Computed values

Compound; Symmetry; Functional; Cell volume (4 atoms) [Å³]; Volume per atom [Å³]
Mn; Fm-3m; PET-OMat-S (machine-learned potential); 44.71; 11.18